Calculated properties

We ran HSE06 hybrid DFT on C12H13N5O5 (P21) and found that its calculated E<sub>g</sub> is 3.9 eV.